r2SCAN with spin–orbit coupling run on C14H18BrF2NO3 [P21] finished: spin splitting ΔEVB = 0.00 meV, spin-splitting energy ΔE (CB) = 0.00 meV
MACE-MPA-0 (machine-learned potential) run on FePdNi [P6̄m2] (remark: without LO-TO splitting) finished: highest optical phonon frequency at Γ = 240 cm^-1
r2SCAN+rVV10 run on La₂ZrSe₅ [Pnma], temperature: 600 K finished: phononic part of the thermal conductivity = 0.94 W m⁻¹ K⁻¹, isotopically pure lattice thermal conductivity = 0.95 W m⁻¹ K⁻¹, lattice thermal conductivity κL for 100 nm grains = 0.85 W m⁻¹ K⁻¹, lattice component of thermal diffusivity = 0.57 mm²/s, volumetric heat capacity at constant volume = 1.65 MJ/(m³ K), anharmonic linewidth/frequency (heat-capacity-weighted, %) = 3.4
r2SCAN run on YNiGaGe₂ [Cmmm] finished: average Bader charge of Y = 1.71 e, average Bader charge of Ni = -0.68 e, average Bader charge of Ga = 0.07 e, average Bader charge of Ge = -0.55 e
HSE06 run on ScMnAsO [P4/nmm] finished: lowest ω_opt(Γ) (< 0 if imaginary) = 19.37 cm^-1
r2SCAN run on SrCu₄Ag [Cmmm] finished: mean Sr Bader volume = 18.0 Å³, mean Cu Bader volume = 15.3 Å³, mean Ag Bader volume = 21.7 Å³
r2SCAN run on Ti₃Mn₃SiAs₂ [P6̄2m] finished: computed bandgap = 0.00 eV
r2SCAN+rVV10 run on Sb₃TeAt₇ [P3m1] finished: volume per atom = 41.7 A^3/atom
r2SCAN run on SrAg2PdF6 [P21/c] finished: volume per atom = 15.4 A^3/atom
r2SCAN with HSE06 band edges run on Ga₃O₃(PO₄) [R3m], S on the O site (S_O), 9b lattice site, (x, y, z) = (0.21, 0.79, 0.77), growth limit where this defect forms most easily (remark: further charges may be stable) finished: formation energy with the Fermi level at midgap = 1.50 eV
r2SCAN run on ScPtZn11 [C2/m] finished: elastic modulus c44 = 70.9 GPa, elastic modulus c55 = 51.2 GPa, elastic modulus c66 = 41.4 GPa, elastic modulus c15 = -2.7 GPa, elastic modulus c25 = 0.1 GPa, elastic modulus c35 = 8.7 GPa
r2SCAN run on V₄W₄Mo₃ [C2/m] finished: elastic modulus c44 = 116 GPa, elastic modulus c55 = 118 GPa, elastic modulus c66 = 105 GPa, elastic modulus c15 = 22.4 GPa, elastic modulus c25 = -28.0 GPa, elastic modulus c35 = 7.2 GPa
r2SCAN+rVV10 run on glassy Ge₄₄S₂₃Se₁₁Te₂₂ (remark: a learned potential made the glass; its conductivities tend to be high) finished: Cahill-Pohl minimum thermal conductivity at 300 K = 0.34 W m⁻¹ K⁻¹, Cahill-Pohl minimum thermal conductivity at high temperature = 0.34 W m⁻¹ K⁻¹, longitudinal sound velocity = 2.70 km/s, shear wave speed = 1.48 km/s
HSE06 run on Cs₂FeGeTe₄ [I4̄2m] finished: orientationally averaged effective hole mass (harmonic average) = 0.526 m_e, maximum site-projected spin moment = 3.592 μ_B
r2SCAN+rVV10 run on In₂BiTe [P3̄m1], spin-paired calculation finished: volume per atom = 37.3 A^3/atom
r2SCAN+rVV10 run on BaBiCuSe3 [P21/m] finished: cV(298 K) = 0.226 J g⁻¹ K⁻¹